{"compound": "V2Cr2InTe8", "space_group": "Imm2", "method": "r2SCAN+rVV10", "ΔHf [eV atom⁻¹]": -0.46}
{"compound": "Al2Zn5Ca", "space_group": "Immm", "method": "r²SCAN", "EFG tensor eigenvalue Vzz for Ca [×10²¹ V/m²]": 0.98, "EFG asymmetry parameter η at the Ca site": 0.89, "absolute value of eQV_zz/h at the calcium nucleus [MHz]": 0.971, "highest nuclear quadrupole resonance frequency of calcium [MHz]": 0.190, "EFG tensor eigenvalue Vzz for Al [×10²¹ V/m²]": -1.11, "EFG asymmetry parameter η at the Al site": 0.69}